Computed values

Compound & Symmetry & Case & Functional & Lowest zone-center optical phonon frequency (negative if imaginary) [cm^-1] \\
\hline
FeAgO4 & I-4 & on the lattice of RuAgO4 & MACE-MPA-0 (machine-learned potential) & 37.95 \\